DFT results

Compound & Space group & Theory & Result \\
\hline
Ba1 Ge1 Ru1 Zn2 & P4/mmm, tetragonal & DFT (r2SCAN) & field gradient Vzz (Ba) -0.69 ×10²¹ V/m²; field gradient's asymmetry (Ba) 0.00; quadrupole coupling size (Ba) 3.92 MHz; highest NQR line (Ba) 1.96 MHz; field gradient Vzz (Ru) 1.16 ×10²¹ V/m²; field gradient's asymmetry (Ru) 0.00 \\
In2 Ir1 Mg1 O6 & R3, rhombohedral & DFT (r2SCAN) & field gradient Vzz (Mg) 0.46 ×10²¹ V/m²; field gradient's asymmetry (Mg) 0.43; quadrupole coupling size (Mg) 2.21 MHz; highest NQR line (Mg) 0.640 MHz \\
Ca1 Pt2 Si1 & Pnma, orthorhombic & DFT (r2SCAN) & field gradient Vzz (Ca) -1.41 ×10²¹ V/m²; field gradient's asymmetry (Ca) 0.85; quadrupole coupling size (Ca) 1.39 MHz; highest NQR line (Ca) 0.276 MHz; field gradient Vzz (Si) 1.96 ×10²¹ V/m² \\
Sc10RuAl3 & P63/mmc & DFT (r2SCAN) & field gradient Vzz (Ru) 14.3 ×10²¹ V/m²; field gradient's asymmetry (Ru) 0.00; quadrupole coupling size (Ru) 159 MHz; highest NQR line (Ru) 47.8 MHz; field gradient Vzz (Al) -1.47 ×10²¹ V/m²; field gradient's asymmetry (Al) 0.22 \\
Ag1 Al3 In4 Sr2 & P$\bar{4}$m2, tetragonal & DFT (r2SCAN) & field gradient Vzz (Sr) 1.91 ×10²¹ V/m²; field gradient's asymmetry (Sr) 0.80; quadrupole coupling size (Sr) 14.1 MHz; highest NQR line (Sr) 2.22 MHz; field gradient Vzz (Ag) -3.71 ×10²¹ V/m²; field gradient's asymmetry (Ag) 0.00 \\
C$_{28}$H$_{18}$N$_{4}$O$_{8}$Zn$_{2}$ & P$\bar{1}$, triclinic & r2SCAN+rVV10 & field gradient Vzz (Zn) -4.04 ×10²¹ V/m²; field gradient's asymmetry (Zn) 0.47; quadrupole coupling size (Zn) 11.9 MHz; highest NQR line (Zn) 3.43 MHz \\
Al6 Cu3 Rh1 & Pnnm, orthorhombic & DFT (r2SCAN) & field gradient Vzz (Rh) 2.23 ×10²¹ V/m²; field gradient's asymmetry (Rh) 0.08 \\
B4 Co21 Nd5 & P6/mmm, hexagonal & DFT (r2SCAN) & field gradient Vzz (B) -0.41 ×10²¹ V/m²; field gradient's asymmetry (B) 0.12; quadrupole coupling size (B) 0.400 MHz; highest NQR line (B) 0.200 MHz \\
Mn1 Nb6 Ru1 & I4/mmm, tetragonal & DFT (r2SCAN) & field gradient Vzz (Mn) -3.35 ×10²¹ V/m²; field gradient's asymmetry (Mn) 0.00; quadrupole coupling size (Mn) 26.7 MHz; highest NQR line (Mn) 8.01 MHz; field gradient Vzz (Ru) -6.77 ×10²¹ V/m²; field gradient's asymmetry (Ru) 0.00 \\
F6 Fr1 In1 Mn1 & Imma, orthorhombic & r2SCAN+U & field gradient Vzz (In) 6.92 ×10²¹ V/m²; field gradient's asymmetry (In) 0.47; quadrupole coupling size (In) 129 MHz; highest NQR line (In) 21.1 MHz \\
Cd1 Np1 O6 Rb2 & Fm$\bar{3}$m, cubic & DFT (r2SCAN) & field gradient Vzz (Rb) 0.00 ×10²¹ V/m²; field gradient Vzz (Cd) 0.00 ×10²¹ V/m²; field gradient Vzz (Np) 0.00 ×10²¹ V/m²; field gradient Vzz (O) 7.03 ×10²¹ V/m²; field gradient's asymmetry (O) 0.00; quadrupole coupling size (O) 4.35 MHz \\
C$_{16}$H$_{8}$F$_{2}$N$_{2}$O$_{2}$ & P2$_{1}$/c, monoclinic & r2SCAN+rVV10 & field gradient Vzz (O) -15.6 ×10²¹ V/m²; field gradient's asymmetry (O) 0.05; quadrupole coupling size (O) 9.66 MHz; highest NQR line (O) 2.90 MHz; field gradient Vzz (N) -7.11 ×10²¹ V/m²; field gradient's asymmetry (N) 0.39 \\
V2Te9 & C2/c & r2SCAN+rVV10 & field gradient Vzz (V) 2.91 ×10²¹ V/m²; field gradient's asymmetry (V) 0.48; quadrupole coupling size (V) 3.66 MHz; highest NQR line (V) 0.766 MHz \\
Ag3 Ge1 S2 Se2 & C2, monoclinic & DFT (r2SCAN) & field gradient Vzz (S) 12.0 ×10²¹ V/m²; field gradient's asymmetry (S) 0.07; quadrupole coupling size (S) 20.2 MHz; highest NQR line (S) 10.1 MHz \\
Ag1 K3 Pu2 S6 & C2/m, monoclinic & r2SCAN+rVV10 & field gradient Vzz (Ag) 2.49 ×10²¹ V/m²; field gradient's asymmetry (Ag) 0.21 \\
Ag8 Al1 Ca3 & R3m, rhombohedral & DFT (r2SCAN) & field gradient Vzz (Al) 0.10 ×10²¹ V/m²; field gradient's asymmetry (Al) 0.00; quadrupole coupling size (Al) 0.368 MHz; highest NQR line (Al) 0.110 MHz \\